Within DFT (LDA), Sc4Mg3Cu (P4/mmm) is found to have a mean energy of a set of vacancies of 1.53 eV.

Within DFT (LDA), MgCdHg2Se4 (I-42m) is found to have a formation energy of -0.51 eV per atom.